DFT-r2SCAN gives rhombohedral Pb4 S2 Se3 Sn1 (R-3m) (remark: doubtful) a conduction-band effective mass of 0.14 m₀.
WC predicts that BaSrH3Br (C2/m) (remark: doubtful) has a conduction-band effective mass of 0.51 m₀.
r²SCAN+rVV10 predicts that trigonal Ba5 H2 O6 (P-3m1) has a conduction-band effective mass of 0.84 m₀.
r²SCAN+rVV10 predicts that Sr6Ge2NF (Fm-3m) has a conduction-band effective mass of 0.11 m₀.
r²SCAN+U predicts that monoclinic Fe2 O8 Rb7 (P21/c) has a conduction-band effective mass of 22.00 m₀.
DFT-r2SCAN predicts that monoclinic Au1 Er1 O3 (P21/m) has a conduction-band effective mass of 1.10 m₀.
r²SCAN+rVV10 predicts that C5H2F4N2 (P21/c) has a conduction-band effective mass of 5.00 m₀.
DFT-PBEsol predicts that Al3B2P3As2 (R3m) has a conduction-band effective mass of 0.35 m₀.